* LiNbOsGe in F-43m, 189Os Mössbauer spectrum: r2SCAN Os Mössbauer isomer shift with respect to the ¹⁸⁹Ir source -0.34 mm/s, Os quadrupole coupling constant 0.00 mm/s
* Na3OsO5 in P3121, 189Os Mössbauer spectrum: r2SCAN Os Mössbauer isomer shift with respect to the ¹⁸⁹Ir source -2.24 mm/s